[HSE06 with spin–orbit coupling] Ca2Ba2P2O (space group I4/mmm), hole transport: highest power factor over relaxation time (300 K) = 6.1 ×10¹⁰ W/(m K² s)
[r2SCAN with spin–orbit coupling] alpha-W2La2O9, hole transport: highest power factor over relaxation time (300 K) = 6.5 ×10¹⁰ W/(m K² s), highest power factor over relaxation time (600 K) = 7.7 ×10¹⁰ W/(m K² s), highest power factor over relaxation time (900 K) = 7.8 ×10¹⁰ W/(m K² s)
[HSE06 with spin–orbit coupling] potassium magnesium oxide (K6MgO4) (space group P63mc), free carriers (electrons): highest power factor over relaxation time (300 K) = 3.0 ×10¹⁰ W/(m K² s), highest power factor over relaxation time (600 K) = 7.8 ×10¹⁰ W/(m K² s), highest power factor over relaxation time (900 K) = 13 ×10¹⁰ W/(m K² s)
[HSE06 with spin–orbit coupling] Al2SnO5 (space group Cmcm), electrons: highest power factor over relaxation time (300 K) = 2.6 ×10¹⁰ W/(m K² s), highest power factor over relaxation time (600 K) = 7.2 ×10¹⁰ W/(m K² s), highest power factor over relaxation time (900 K) = 13 ×10¹⁰ W/(m K² s)
[r2SCAN with spin–orbit coupling] dysprosium indium carbide (Dy3InC) (space group Pm-3m), free carriers (electrons) (remark: The undoped crystal's own electrons and holes change the coefficient by 10 μV/K or more up to 10²⁰ per cm³ at 300 K, up to 10²⁰ at 600 K and up to 10²¹ at 900 K, and the second set's often at heavier doping and lower temperature too. Those values hang on the overlap, and on giving electrons and holes the same relaxation time. r2SCAN can close a real gap. In the DFT code and without spin-orbit coupling, HSE06 gives these bands no gap): highest power factor over relaxation time (300 K) = 5.7 ×10¹⁰ W/(m K² s), highest power factor over relaxation time (600 K) = 18 ×10¹⁰ W/(m K² s), highest power factor over relaxation time (900 K) = 31 ×10¹⁰ W/(m K² s)
[r2SCAN with spin–orbit coupling] thallium dysprosium telluride (TlDyTe2) (space group R-3m), hole transport (remark: The undoped crystal's own electrons and holes change the coefficient by 10 μV/K or more up to 10¹⁸ per cm³ at 900 K, and the second set's often at heavier doping and lower temperature too. Those values hang on the gap, and on giving electrons and holes the same relaxation time. r2SCAN usually makes a gap too narrow. In the DFT code and without spin-orbit coupling, HSE06 gives these bands a gap of 0.95 eV): highest power factor over relaxation time (300 K) = 1.8 ×10¹⁰ W/(m K² s), highest power factor over relaxation time (600 K) = 4.9 ×10¹⁰ W/(m K² s), highest power factor over relaxation time (900 K) = 9.0 ×10¹⁰ W/(m K² s)
[r2SCAN with spin–orbit coupling] KTlO2 (space group R-3m), holes (remark: The undoped crystal's own electrons and holes change the coefficient by 10 μV/K or more up to 10¹⁸ per cm³ at 900 K, and the second set's often at heavier doping and lower temperature too. Those values hang on the gap, and on giving electrons and holes the same relaxation time. r2SCAN usually makes a gap too narrow. HSE06 gives these bands a gap of 2.04 eV): highest power factor over relaxation time (300 K) = 41 ×10¹⁰ W/(m K² s), highest power factor over relaxation time (600 K) = 59 ×10¹⁰ W/(m K² s), highest power factor over relaxation time (900 K) = 62 ×10¹⁰ W/(m K² s)
[r2SCAN with spin–orbit coupling] Ag2GeTe2Se (space group Cmc21), electrons (remark: The undoped crystal's own electrons and holes change the coefficient by 10 μV/K or more up to 10¹⁹ per cm³ at 600 K and up to 10²⁰ at 900 K, and the second set's often at heavier doping and lower temperature too. Those values hang on the gap, and on giving electrons and holes the same relaxation time. r2SCAN usually makes a gap too narrow. HSE06 gives these bands a gap of 0.53 eV): highest power factor over relaxation time (with a coefficient of at least 100 microvolt per K, 300 K) = 1.1 ×10¹⁰ W/(m K² s)
[HSE06 with spin–orbit coupling] Li2CaSiO4 (space group I-42m), electrons: highest power factor over relaxation time (300 K) = 3.0 ×10¹⁰ W/(m K² s), highest power factor over relaxation time (600 K) = 8.0 ×10¹⁰ W/(m K² s), highest power factor over relaxation time (900 K) = 15 ×10¹⁰ W/(m K² s)
[HSE06 with spin–orbit coupling] Ga2Te3 (space group Imm2), electrons: highest power factor over relaxation time (300 K) = 15 ×10¹⁰ W/(m K² s), highest power factor over relaxation time (600 K) = 50 ×10¹⁰ W/(m K² s), highest power factor over relaxation time (900 K) = 90 ×10¹⁰ W/(m K² s)
[r2SCAN with spin–orbit coupling] wakefieldite (VYO4), free carriers (electrons): highest power factor over relaxation time (300 K) = 4.5 ×10¹⁰ W/(m K² s), highest power factor over relaxation time (600 K) = 12 ×10¹⁰ W/(m K² s), highest power factor over relaxation time (900 K) = 20 ×10¹⁰ W/(m K² s)
[r2SCAN with spin–orbit coupling] barium magnesium sulfide (BaMgS2) (space group Pmmn), free carriers (electrons): highest power factor over relaxation time (300 K) = 3.3 ×10¹⁰ W/(m K² s), highest power factor over relaxation time (600 K) = 9.0 ×10¹⁰ W/(m K² s), highest power factor over relaxation time (900 K) = 21 ×10¹⁰ W/(m K² s)